DFT results

Calculations on CuSn with zinc occupying 5 out of 10 copper sites with r2SCAN meta-GGA yield a relative formation volume ΔV_f/V_elements of -0.256 %, an energy of formation ΔE_f of -0.0224 eV/atom and a formation energy relative to competing phases of 0.038 eV/atom.
With PBEsol+DMFT, we obtain for a (001) film of RuFeIr3 (about 10 Å thick (on the ordered crystal's own axes)) an electronic specific-heat coefficient γ of 22.125 mJ/(mol K²).
Calculations on Zr2VC2N [P-3m1] with PBEsol+DMFT yield an electronic specific-heat coefficient γ of 3.600 mJ/(mol K²).
With r²SCAN+rVV10, we obtain for Al2SrTe2Se2 [Cccm] an isochoric molar heat capacity at 50 K of 70.0 J/(mol K), an isochoric molar heat capacity at 100 K of 114.8 J/(mol K), an isochoric molar heat capacity at 200 K of 150.5 J/(mol K), an isochoric molar heat capacity at 298 K of 162.4 J/(mol K), an isochoric molar heat capacity at 600 K of 171.5 J/(mol K) and an isochoric molar heat capacity at 1000 K of 173.6 J/(mol K).